DFT results

At the DFT (r2SCAN) level, a (100) slab of orthorhombic Al2ZnGeN4 [Pmn2_1] shows a surface energy σ of 2.2 J m⁻².
According to DFT (r2SCAN), the (001) surface of RaIrGa4 [Pmma] has a surface energy σ of 0.6 J m⁻².